When CrScO$_{4}$ (I4$_{1}$/amd) is calculated with MACE-MPA-0 (machine-learned potential), the conventional cell volume is 290.2 Å³, the number of formula units Z is 4 and the volume per atom is 12.09 Å³.
When MgIn2S4 (Imma) is calculated with vdW-DF3-opt2, the unit cell volume is 624.1 Å³, the number of atoms in the cell is 28 and the volume per atom is 22.29 Å³.